{"formula": "K3LiO2", "sg": "Pn-3m, #224", "xc": "PET-OMat-S (machine-learned potential)", "volume of the unit cell [Å³]": 240.4, "number of atoms in the cell": 12}
{"formula": "MgZn", "sg": "P4/mmm, #123", "xc": "DFT (PBE)", "volume of the unit cell [Å³]": 35.95, "number of formula units Z": 1, "volume per atom [Å³]": 17.98}
{"formula": "karrooite (MgO5Ti2)", "sg": "Cmcm, #63", "xc": "DFT (PBEsol)", "volume of the unit cell (Z = 4) [Å³]": 361.9}
{"formula": "Cl4MgZn", "sg": "Cmmm, #65", "xc": "RPBE", "volume of the unit cell [Å³]": 289.1, "number of formula units Z": 2}
{"formula": "AgAl2Ni", "sg": "R3m, #160", "xc": "hybrid DFT (HSE06)", "volume of the unit cell (hexagonal axes, Z = 3) [Å³]": 178.1}
{"formula": "Mo5Ti3", "sg": "P4/mmm, #123", "xc": "DFT (r2SCAN)", "volume of the unit cell [Å³]": 125.5, "number of formula units Z": 1}
{"formula": "BaCaO6Ti2", "sg": "Fm-3m, #225", "xc": "PET-OMat-S+D3(BJ) (machine-learned potential)", "volume of the unit cell [Å³]": 489.0, "number of atoms in the cell": 40}
{"formula": "CsHf2SeTe3", "sg": "P2_1/m, #11", "xc": "r2SCAN+rVV10", "volume of the unit cell [Å³]": 497.8, "number of formula units Z": 2, "volume per atom [Å³]": 35.56}
{"formula": "HSe2V", "sg": "R3m, #160", "xc": "r2SCAN+rVV10", "volume of the unit cell (hexagonal axes, Z = 3) [Å³]": 181.3}
{"formula": "CdSe", "sg": "R3m, #160", "xc": "DFT (PBEsol)", "volume of the unit cell (hexagonal axes) [Å³]": 675.1, "number of formula units Z": 12, "volume per atom [Å³]": 28.13}
{"formula": "Ag2BaPbSe4", "sg": "I222, #23", "xc": "DFT (r2SCAN)", "volume of the unit cell [Å³]": 467.4, "number of formula units Z": 2}
{"formula": "NaScPBr", "sg": "R3m", "xc": "MACE-MPA-0 (machine-learned potential)", "volume of the unit cell (hexagonal axes, Z = 3) [Å³]": 289.9, "volume per atom [Å³]": 24.16}
{"formula": "C2K2MgO6", "sg": "R-3m, #166", "xc": "DFT (PBEsol)", "volume of the unit cell (hexagonal axes) [Å³]": 395.8, "number of atoms in the cell": 33}
{"formula": "Mo2RuNiSi2", "sg": "F-43m", "xc": "DFT (r2SCAN)", "volume of the unit cell (96 atoms) [Å³]": 1470, "volume per atom [Å³]": 15.31}
{"formula": "H2KPd2", "sg": "P-3m1, #164", "xc": "DFT (r2SCAN)", "volume of the unit cell [Å³]": 63.65, "number of formula units Z": 1}
{"formula": "Mg3SeTe2", "sg": "P3m1, #156", "xc": "DFT (PBE)", "volume of the unit cell (6 atoms) [Å³]": 191.0, "volume per atom [Å³]": 31.83}
{"formula": "Mo2NbNi3Ru3W3", "sg": "P-1, #2", "xc": "DFT (PBEsol)", "volume of the unit cell (12 atoms) [Å³]": 165.4, "volume per atom [Å³]": 13.79}
{"formula": "Zr2WGe6", "sg": "C222", "xc": "PET-OMat-S (machine-learned potential)", "volume of the unit cell (Z = 2) [Å³]": 311.5}
{"formula": "GeNi2Pd2Si3", "sg": "Pm, #6", "xc": "PET-OMat-S (machine-learned potential)", "volume of the unit cell (8 atoms) [Å³]": 112.3, "volume per atom [Å³]": 14.04}
{"formula": "Cu4Pb7Sn", "sg": "P-43m, #215", "xc": "PET-OMat-S (machine-learned potential)", "volume of the unit cell (Z = 1) [Å³]": 306.5}
{"formula": "Ba2MgN3Sm", "sg": "C2/m, #12", "xc": "r2SCAN+rVV10", "volume of the unit cell [Å³]": 587.4, "number of formula units Z": 4}
{"formula": "CuNbPt2", "sg": "P4/mmm, #123", "xc": "DFT (r2SCAN)", "volume of the unit cell [Å³]": 59.32, "number of atoms in the cell": 4}
{"formula": "HfNTi", "sg": "P3m1, #156", "xc": "hybrid DFT (HSE06)", "volume of the unit cell (3 atoms) [Å³]": 41.81}
{"formula": "Ir3Ta2Zr3", "sg": "P6_3/mcm, #193", "xc": "DFT (PBE)", "volume of the unit cell (16 atoms) [Å³]": 298.6, "volume per atom [Å³]": 18.66}
{"formula": "Se4Ta3", "sg": "C2/m, #12", "xc": "PET-OMat-S (machine-learned potential)", "volume of the unit cell [Å³]": 279.9, "number of formula units Z": 2}
{"formula": "CMn3Zn", "sg": "Pm-3m, #221", "xc": "DFT (r2SCAN)", "volume of the unit cell [Å³]": 62.60, "number of formula units Z": 1}
{"formula": "Fr2Np2S5", "sg": "Cmce, #64", "xc": "r2SCAN+rVV10", "volume of the unit cell [Å³]": 1012, "number of formula units Z": 4, "volume per atom [Å³]": 28.11}
{"formula": "AgBiS2", "sg": "P3_121, #152", "xc": "r2SCAN+rVV10", "volume of the unit cell (Z = 3) [Å³]": 271.4}
{"formula": "CGeSn2", "sg": "P3m1, #156", "xc": "DFT (PBE)", "volume of the unit cell (4 atoms) [Å³]": 90.38}
{"formula": "InN5Sc4", "sg": "R-3m, #166", "xc": "PET-OMAD-S (machine-learned potential)", "volume of the unit cell (hexagonal axes) [Å³]": 342.8, "number of formula units Z": 3}
{"formula": "α-B", "xc": "DFT (PBEsol)", "volume of the unit cell (hexagonal axes, 36 atoms) [Å³]": 257.7}
{"formula": "CMgN2", "sg": "R-3m, #166", "xc": "PET-MAD-S 1.6 (machine-learned potential)", "volume of the unit cell (hexagonal axes, 12 atoms) [Å³]": 130.6}